Simulation summary

SrAu2In in R-3m by r2SCAN meta-GGA -> In NQCC (absolute value) 276 MHz, frequency of the uppermost In NQR line 46.0 MHz